First-principles data

According to r²SCAN, AgAlS2 [P3m1] has a lowest ω_opt(Γ) (< 0 if imaginary) of 34.47 1/cm.
At the r²SCAN level, HgNa2S4Si [I-42m] (-3% uniaxial deformation along [110]) shows a lowest ω_opt(Γ) (< 0 if imaginary) of 39.45 1/cm.
According to PET-OMat-S (machine-learned potential), Ag3NaS4Ti [P-43m] has a lowest ω_opt(Γ) (< 0 if imaginary) of 39.61 1/cm, an average lattice thermal conductivity at 300 K of 1.903 W m-1 K-1 and an average κ_L at 300 K (isotopically pure) of 1.915 W m-1 K-1.
According to r²SCAN, AgCsF6 [R-3m] (at p = 1.5 GPa) has a lowest ω_opt(Γ) (< 0 if imaginary) of -55.19 1/cm, an orientationally averaged electronic relative permittivity ε_r,∞ of 2.813 and a n_avg (long-wavelength limit, mean over directions) of 1.677.
At the PET-OMat-S (machine-learned potential) level, ordered Ta0.4Nb0.6N [P-6m2] shows a lowest ω_opt(Γ) (< 0 if imaginary) of 92.76 1/cm.
According to MACE-MPA-0 (machine-learned potential), MoSi2-type PdTi2 [I4/mmm] has a lowest ω_opt(Γ) (< 0 if imaginary) of 152.1 1/cm.
According to r2SCAN+D3(BJ), ZrS3 [P21/m] (-1.5% uniaxial strain along [010]) has a lowest ω_opt(Γ) (< 0 if imaginary) of 83.64 1/cm.
At the rVV10 level, GeS2 [P63mc] (on the lattice of TiS2) shows a lowest ω_opt(Γ) (< 0 if imaginary) of 31.45 1/cm.
At the PBEsol level, MgPd5 [Cmmm] (at p = 3 GPa) shows a lowest ω_opt(Γ) (< 0 if imaginary) of 130.1 1/cm.
At the LDA level, hexagonal Cl3CsV [P6_3/mmc] (remark: not the ground state) shows a lowest ω_opt(Γ) (< 0 if imaginary) of 54.26 1/cm.
At the HSE06 level, ordered ZrMo0.5W0.5Ge2Si2 [C222] shows a lowest ω_opt(Γ) (< 0 if imaginary) of 45.34 1/cm.
At the SevenNet-l3i5 (machine-learned potential) level, C8Si5Zr3 [P3m1] shows a lowest ω_opt(Γ) (< 0 if imaginary) of 31.29 1/cm.
At the PET-OMAD-S (machine-learned potential) level, Ga5AsSb4 [R3m] shows a lowest ω_opt(Γ) (< 0 if imaginary) of 31.67 1/cm.
According to PBEsol, Ag2CdSc3 [P4/mmm] has a lowest ω_opt(Γ) (< 0 if imaginary) of 76.71 1/cm.
At the PBEsol level, Pd3ScZn2 [P4/mmm] shows a lowest ω_opt(Γ) (< 0 if imaginary) of 90.73 1/cm.
At the EAM (force field) level, omega-Nb [P6/mmm] (+3% uniaxial deformation along [1-100]) shows a lowest ω_opt(Γ) (< 0 if imaginary) of -156.2 1/cm.
According to PET-OMat-S (machine-learned potential), AuGeMn2 [P4/mmm] has a lowest ω_opt(Γ) (< 0 if imaginary) of 89.16 1/cm.
According to HSE06, Hf3SiC [Pm-3m] has a lowest ω_opt(Γ) (< 0 if imaginary) of -80.37 1/cm.
At the r²SCAN level, ordered HgS0.5Se0.25Te0.25 [P3m1] shows a lowest ω_opt(Γ) (< 0 if imaginary) of 14.66 1/cm.
According to HSE06, LaNi2ScSn2 [P-3m1] (at p = 2 GPa) has a lowest ω_opt(Γ) (< 0 if imaginary) of 95.75 1/cm.
According to PBEsol, GaTa [Cmcm] has a lowest ω_opt(Γ) (< 0 if imaginary) of 78.93 1/cm.
At the MACE-MPA-0 (machine-learned potential) level, FeGaV6 [Pm-3] shows a lowest ω_opt(Γ) (< 0 if imaginary) of 81.42 1/cm.
At the vdW-DF3-opt2 level, Y4O [Pm-3m] shows a lowest ω_opt(Γ) (< 0 if imaginary) of 142.2 1/cm.
According to PBEsol, Ga7N3P4 [R3m] has a lowest ω_opt(Γ) (< 0 if imaginary) of 46.18 1/cm.
At the PBEsol level, ordered HgS0.6Se0.2Te0.2 [R3m] shows a lowest ω_opt(Γ) (< 0 if imaginary) of 15.30 1/cm.
At the HISS level, AgAlLaY [F-43m] shows a lowest ω_opt(Γ) (< 0 if imaginary) of 70.99 1/cm.
According to r²SCAN, AlAs2B4P3 [R3m] (at p = 3 GPa) has a lowest ω_opt(Γ) (< 0 if imaginary) of 90.83 1/cm.
According to r²SCAN, monoclinic ScOF [P21/c] has a lowest ω_opt(Γ) (< 0 if imaginary) of 87.67 1/cm, an orientationally averaged electronic relative permittivity ε_r,∞ of 3.509 and a n_avg (long-wavelength limit, mean over directions) of 1.873.
According to PBEsol, B4HfW3 [Pmm2] has a lowest ω_opt(Γ) (< 0 if imaginary) of 119.2 1/cm, a λ_e-ph of 0.524 and an electronic mean free path ℓ at 300 K of 6.326 nm.
According to PBEsol, BMgRh3 [Pm-3m] has a lowest ω_opt(Γ) (< 0 if imaginary) of 112.5 1/cm, a λ_e-ph of 0.392 and an electronic mean free path ℓ at 300 K of 4.961 nm.
At the vdW-DF3-opt2 level, MgSc2Se4 [R-3m] shows a lowest ω_opt(Γ) (< 0 if imaginary) of 20.05 1/cm.
At the EAM (force field) level, ZrAg5 [P4/mmm] shows a lowest ω_opt(Γ) (< 0 if imaginary) of 59.90 1/cm.